Calculated properties

| formula | symmetry | theory | remark | result |
|---|---|---|---|---|
| PbRuO3 | I4/mcm | AM05 | another spin order may be lower | total magnetic moment per formula unit 0.97 μB |
| orthorhombic H7 La1 Ni5 | Cmc21 | r2SCAN meta-GGA | the magnetic order is undecided | magnetic moment 0.80 μB per formula unit |
| monoclinic Al1 In1 La4 | C2/m | r2SCAN meta-GGA | - | net moment 0.00 μB/formula unit |
| tetragonal Ag1 Cd1 Cu1 Sn1 Te4 | I-4 | r2SCAN+rVV10 | - | net magnetic moment 0.00 μB per formula unit |